{"formula": "Ba2LaRuO6", "sg": "R-3, No. 148", "xc": "r2SCAN+SOC", "remark": "not the ground state", "net spin moment [Bohr magnetons per atom]": 0.30}
{"formula": "BaBe(AsO4)F", "sg": "Cc, No. 9", "xc": "r2SCAN shifted to the HSE06 gap", "direct absorption edge (α = 1 μm⁻¹) [eV]": 7.06, "computed absorption onset relative to the band gap [eV]": 0.40, "direct absorption edge (α = 10 μm⁻¹) [eV]": 7.53, "direct-transition absorption coefficient α(589 nm) [per μm]": 0.00, "ideal solar cell efficiency for a 0.5 μm thick absorber with direct absorption only [%]": 0.0}
{"formula": "PbEr2Se4", "sg": "Pnma", "xc": "r2SCAN+rVV10", "formation energy [eV atom⁻¹]": -1.75}
{"formula": "CoSb2F8", "sg": "C2/m, No. 12", "xc": "r2SCAN+U+rVV10", "absolute value of the nuclear quadrupole coupling constant of antimony [MHz]": 474, "highest NQR transition frequency for Sb [MHz]": 138}